Simulation summary

Calculations on the β-(Al$_{0.25}$Ga$_{0.75}$)$_{2}$O$_{3}$/β-Al$_{0.5}$In$_{0.5}$GaO$_{3}$ heterojunction (substrate: β-Ga$_{2}$O$_{3}$(001)) with a dielectric-dependent hybrid+SOC yield a barrier height for electrons going from β-(Al0.25Ga0.75)2O3 to β-Al0.5In0.5GaO3 of -0.409 eV, a calculated E$_{g}$(β-(Al0.25Ga0.75)2O3) of 5.391 eV and a calculated E$_{g}$(β-Al$_{0.5}$In$_{0.5}$GaO$_{3}$) of 4.815 eV.
Calculations on monoclinic vanadyl hydroxide (VO(OH)$_{2}$) (C2/c) (absolute temperature 600 K) with r2SCAN+U+rVV10 yield a third-order force as a percentage of the second-order force for classical thermal displacements of 25, a percentage share of four-phonon interactions in the scattering of heat-conducting phonons of 18 and a tunnelling contribution as a percentage of thermal conductivity of 7.
Calculations on cubic Cs$_{2}$KCrF$_{6}$ (Fm$\bar{3}$m) with PBEsol+DMFT yield a long-time d-shell moment in the paramagnet (maximum over sites) of 2.928 μB and a largest equal-time local magnetic moment of any d shell of 3.010 μB.
With r2SCAN+rVV10 with HSE06 band edges, we obtain for a N-on-Te substitution ($\mathrm{N_{Te}}$) in tetragonal ordered ZnTe$_{0.5}$Se$_{0.5}$ (I$\bar{4}$2d) an acceptor ionization energy (-1/0) of 0.06 eV and a (-1/0) CTL below the CBM of 2.23 eV.